| compound | space group | theory | result |
|---|---|---|---|
| GaSi5 | P-3m1 | r²SCAN | unit-cell volume 88.03 Å³; number of formula units Z 1; volume per atom 14.67 Å³ |
| Mn5Rh6In | Immm | r²SCAN | conventional cell volume (Z = 2) 346.3 Å³ |
| TiPN3 | Pm | r2SCAN+rVV10 | unit-cell volume 63.20 Å³; number of atoms in the cell 5; volume per atom 12.64 Å³ |
| Ho3Fe4Ge4 | Immm | GGA-PBE | unit cell volume (Z = 2) 376.4 Å³; volume per atom 17.11 Å³ |
| MgTe | F-43m | GGA-PBEsol | cell volume V 266.9 Å³; number of atoms in the cell 8 |
| B20 cobalt monosilicide | P2_13 | MACE-MPA-0+D3(BJ) (machine-learned potential) | cell volume V (8 atoms) 83.43 Å³ |
| cubic caesium hexafluoroaluminate | - | GGA-PBE | cell volume (Z = 4) 838.0 Å³; volume per atom 20.95 Å³ |
| Cu2CdIn2Se3S2 | Cm | HSE06 | conventional cell volume 485.1 Å³; number of formula units Z 2 |
| MnCo6Ga6 | Immm | GGA-PBEsol | volume of the conventional unit cell 332.0 Å³; number of atoms in the cell 26 |
| CuAuSn | I4mm | GGA-PBEsol | cell volume V (Z = 2) 104.4 Å³ |
| NbV6Mo2 | C2/m | PET-MAD-S 1.6 (machine-learned potential) | cell volume 261.8 Å³; number of formula units Z 2 |
| Sr3CaPd2Ni2As8 | Cm | MACE-MPA-0 (machine-learned potential) | conventional cell volume 673.3 Å³; number of formula units Z 2 |
| CaAg2SiSTe3 | Cm | PET-OMat-S (machine-learned potential) | unit cell volume (16 atoms) 480.9 Å³ |
| Ga5Al3N8 | P3m1 | PET-MAD-S 1.6 (machine-learned potential) | unit cell volume (16 atoms) 176.3 Å³ |
| BaTh(PO4)2 | C2/c | r2SCAN+rVV10 | cell volume V (48 atoms) 638.4 Å³ |
| AgInGeS4 | I-4 | r2SCAN+rVV10 | conventional cell volume 319.9 Å³; number of formula units Z 2; volume per atom 22.85 Å³ |
| Nb2S3 | P2_1/m | r²SCAN | cell volume V 182.1 Å³; number of formula units Z 2 |
| VSnO2 | R-3m | r²SCAN | unit cell volume (hexagonal axes, 12 atoms) 162.2 Å³ |
| Ti3Mo3AgCu | R3 | HSE06 | volume of the conventional unit cell (hexagonal axes, Z = 3) 370.8 Å³; volume per atom 15.45 Å³ |
| Tc2Co3Al | Cmmm | r²SCAN | cell volume (Z = 2) 151.3 Å³ |
| Au2Bi3 | P63/mmc | r2SCAN+rVV10 | cell volume (10 atoms) 269.9 Å³; volume per atom 26.99 Å³ |
| Nb3V2Cr | P2/m | r²SCAN | volume of the unit cell 92.10 Å³; number of formula units Z 1 |
| Cu5Sn7 | I4mm | r2SCAN+rVV10 | cell volume V 479.3 Å³; number of formula units Z 2 |
| Ca3SbBrCl2 | P4/mmm | GGA-PBEsol | volume of the unit cell 208.9 Å³; number of formula units Z 1 |